{"compound": "C15H17N3O2S", "space_group": "P-1", "method": "r2SCAN+rVV10", "ΔE_hull [meV per atom]": 244, "E_coh [eV per atom]": 4.79, "volumetric mass density [g/cm^3]": 1.45}
{"compound": "SeO2", "space_group": "P41212", "method": "r²SCAN", "remark": "has imaginary modes; without LO-TO splitting", "ω_max(Γ) [cm⁻¹]": 862}
{"compound": "Rb3AuGe4", "space_group": "Pmmn", "system": "at 300 K", "method": "r²SCAN", "κL,a [W/m-K]": 0.43, "b-direction phonon thermal conductivity kph [W/m-K]": 0.36, "LTC along the c-axis [W/m-K]": 0.82}
{"compound": "K2MgGeSe2S2", "space_group": "C2", "method": "r²SCAN", "volumetric mass density [g/cm^3]": 3.218, "average nearest-neighbor distance ⟨dNN⟩ [Å]": 2.561, "length of lattice vector a [Å]": 10.21, "b-axis lattice constant [Å]": 7.929, "c [Å]": 6.534, "β (conventional cell) [deg]": 129.2}
{"compound": "Ba3Mn2ScO9", "space_group": "P-3m1", "method": "r2SCAN+U", "per-atom electron population of the occupied Ba(5p) states": 5.9, "DOS-weighted average of E − EF over occupied Ba 5p states [eV]": -9.94, "per-atom electron population of the occupied Mn(3d) states": 4.8, "DOS-weighted average of E − EF over occupied Mn 3d states [eV]": -3.76, "per-atom electron population of the occupied Sc(3d) states": 1.3, "DOS-weighted average of E − EF over occupied Sc 3d states [eV]": -2.67}
{"compound": "Mg4ScZn5", "space_group": "P4/mmm", "system": "neutral antisite zinc on the scandium sublattice (Zn_{Sc}), 40-atom cell, from the pure elements", "method": "r²SCAN", "formation energy [eV]": 1.05}
{"compound": "Tl5Ce2F12", "space_group": "C2/m", "method": "r2SCAN+U", "Ce local moment [Bohr magnetons]": 0.49}
{"compound": "YZnIn6", "space_group": "P4/mmm", "method": "r²SCAN", "reflectance at 450 nm [%]": 78, "reflectance at 550 nm [%]": 80, "reflectance at 633 nm [%]": 80, "reflectance at 650 nm [%]": 80}
{"compound": "In2ScAl2N5", "space_group": "I-4m2", "system": "on the lattice of In2GaAl2N5", "method": "r2SCAN+rVV10", "me* [m_e]": 0.25}
{"compound": "C8H8N2S2", "space_group": "P2_1/c", "method": "r2SCAN+rVV10", "mean atomic volume [A^3/atom]": 10.6}
{"compound": "MnNi2Ir", "space_group": "I-4m2", "method": "r²SCAN", "principal component of the electric field gradient at the manganese site [×10²¹ V/m²]": -1.62, "quadrupole asymmetry parameter for manganese": 0.00, "magnitude of e²qQ/h at the Mn site [MHz]": 12.9, "maximum manganese nuclear quadrupole resonance (NQR) frequency [MHz]": 3.87}
{"compound": "Cr3Rh7", "space_group": "C2/m", "method": "SevenNet-0 (machine-learned potential)", "remark": "not the ground state; without LO-TO splitting", "ω_max(Γ) [cm⁻¹]": 220}
{"compound": "Ca4AsNSe", "space_group": "I4mm", "method": "r²SCAN", "elastic stiffness constant C11 [GPa]": 124, "elastic stiffness constant C12 [GPa]": 15.3, "elastic stiffness constant C13 [GPa]": 32.7, "elastic stiffness constant C33 [GPa]": 116, "elastic stiffness constant C44 [GPa]": 36.0, "elastic stiffness constant C66 [GPa]": 37.5}
{"compound": "pyrite-type NiAs2", "space_group": "Pa-3", "method": "LDA", "bulk modulus B [GPa]": 144}
{"compound": "amorphous titanium aluminum oxide (Al/(Ti+Al) = 0.18)", "method": "r²SCAN", "remark": "a learned potential made the glass", "low-frequency dielectric constant": 25.212}
{"compound": "Si2TeS3", "space_group": "C2", "system": "temperature: 300", "method": "Boltzmann equation in the hybrid HSE06", "mean phonon thermal conductivity at 300 K from Boltzmann transport with the HSE06 hybrid functional [W/m-K]": 7.80, "smallest eigenvalue of κ_lat (HSE06, phonon BTE, T = 300 K) [W/m-K]": 6.33, "κL,max/κL,min at 300 K (HSE06, BTE)": 1.54, "average phonon broadening relative to mode frequency at 300 K from the BTE with the HSE06 hybrid functional [%]": 0.73, "κC/(κP + κC) at 300 K (phonon BTE, HSE06) [%]": 0.60}